monoclinic BiSn₂LiSe₄ [P2/m], Hf(Bi), 1 out of 4 by N12 -> substitution energy E_sub -1.62 eV
monoclinic Pd₃VTe₈ [C2/m], P(Te) (site 1 of 3), 1 out of 24 by r2SCAN (remark: not the ground state) -> substitution energy E_sub 0.83 eV
cubic mercury(II) telluride [F-43m], Ni(Hg), 1 out of 16 by LDA (remark: doubtful: it includes the strain energy of another functional's geometry) -> substitution energy E_sub 1.01 eV
triclinic RbC₂O₂ [P-1], As(C), 1 out of 12 by SOGGA11 (remark: doubtful: it includes the strain energy of another functional's geometry) -> substitution energy E_sub 2.01 eV
tetragonal Ir₃Fe [P4/mmm], Pb(Ir) (site 2 of 2), 1 out of 24 by MACE-MPA-0 (machine-learned potential) -> substitution energy E_sub 2.26 eV
B8 magnesium telluride, P(Te), 1 out of 24 by PBEsol -> substitution energy E_sub 1.52 eV
thortveitite-type In2Ge2O7 [C2/m], W substituting for In, 1 in 6 by HSE06 (remark: doubtful: the cell isn't fully relaxed) -> substitution energy E_sub 1.95 eV
cubic SnNbTi₂ [Fm-3m], In(Sn), 1 out of 8 by r²SCAN+D3(BJ) -> substitution energy E_sub 0.61 eV
BaAu4Bi [F-43m], Pt substituting for Au, 1 in 16 by r2SCAN -> substitution energy E_sub 0.12 eV
rhombohedral Zr₂NaAsTe₂ [R-3m], Hf(Zr), 1 out of 8 by PET-OMAD-S (machine-learned potential) -> substitution energy E_sub 0.35 eV
YSc3In2N6 [P3m1], P substituting for N (site 1 of 6), 1 in 24 by LDA (remark: doubtful: it includes the strain energy of another functional's geometry) -> substitution energy E_sub 3.10 eV
Hf2Ti2GeSi7 [C2], Zn substituting for Ge, 1 in 4 by HSE06 -> substitution energy E_sub 0.94 eV
tetragonal Sn₄MoNb [I4/mcm], Bi(Sn), 1 out of 16 by SevenNet-l3i5 (machine-learned potential) -> substitution energy E_sub 0.47 eV
monoclinic Au₄Y [C2/m], Ag(Au), 1 out of 24 by PBEsol -> substitution energy E_sub 0.28 eV
PtRh2S4 [I41/amd], Bi substituting for S, 1 in 16 by LDA (remark: doubtful: it includes the strain energy of another functional's geometry) -> substitution energy E_sub 1.78 eV
tetragonal magnesium selenate [I-4], S(Se), 1 out of 8 by PBEsol -> substitution energy E_sub -3.42 eV
tetragonal AlGaZnS₄ [I-4], Bi(Zn), 1 out of 5 by PBEsol -> substitution energy E_sub 3.15 eV
hexagonal In₃AuPd₅ [P6₃/mcm], Li(Pd) (14-fold site), 1 out of 20 by HSE06 -> substitution energy E_sub -0.01 eV
Cd5ZnSeTe5 [Cm], Sb substituting for Te (site 1 of 5), 1 in 15 by PET-OMAD-S+D3(BJ) (machine-learned potential) -> substitution energy E_sub 1.25 eV
τ-manganese aluminum [P4/mmm], Ge(Mn), 1 out of 16 by PBEsol -> substitution energy E_sub 0.91 eV
stannite CZGeSe, W(Cu), 1 out of 8 by HSE06 (remark: doubtful: it includes the strain energy of another functional's geometry) -> substitution energy E_sub 4.18 eV
orthorhombic GaPtSc [Pnma], Ta(Sc), 1 out of 8 by r2SCAN -> substitution energy E_sub 2.05 eV
trigonal Sn₅Ge₄Si₃ [P3m1], Pb(Si) (next to 3 Ge and 1 Sn), 1 out of 9 by MACE-MPA-0 (machine-learned potential) -> substitution energy E_sub 0.20 eV
cubic NiPdSb [F-43m], Si(Sb), 1 out of 8 by PBEsol -> substitution energy E_sub 0.35 eV
CuAl2-type NiTa₂, Al(Ni), 1 out of 8 by PBEsol -> substitution energy E_sub 0.56 eV
hexagonal AlMgB₄ [P6/mmm], In(Mg), 1 out of 4 by r2SCAN (remark: doubtful) -> substitution energy E_sub 2.61 eV
body-centered tetragonal indium metal, As(In), 1 out of 32 by HSE06 -> substitution energy E_sub 0.45 eV
cubic Co₂₁Mn₂B₆ [Fm-3m], Ni(Co) (3-fold site), 1 out of 21 by PET-OMat-S (machine-learned potential) -> substitution energy E_sub -0.06 eV
RbInMo2O8 [P-3m1], S substituting for O (1-fold site), 1 in 24 by LDA (remark: doubtful: it includes the strain energy of another functional's geometry) -> substitution energy E_sub 2.15 eV
monoclinic MgNa₄Si₂Se₆ [C2], Sb(Si), 1 out of 4 by HSE06 (remark: doubtful: it includes the strain energy of another functional's geometry) -> substitution energy E_sub 2.38 eV
monoclinic ZnHgCdS₃ [P2₁], Sn(Hg), 1 out of 6 by PBEsol -> substitution energy E_sub 0.32 eV
monoclinic magnesium heptaboride [C2/m], Sn(Mg) (12-fold site), 1 out of 8 by PBEsol+D3(BJ) (remark: doubtful: it includes the strain energy of another functional's geometry) -> substitution energy E_sub 5.24 eV